DFT results

[MGGAC] Ba2Nb5O9 (space group P4/mmm): electronic DOS in a window of about ±0.4 eV centered on the Fermi energy = 0.174 states/eV per atom